DFT results

compound; symmetry; functional; remark; result
Ti3VO6; R3; HSE06 hybrid DFT; doubtful; net moment per formula unit 1.0 μB
LiAlH4 (lithium alanate); Cmmm; r2SCANh; -; magnetic moment 0.00 μB per formula unit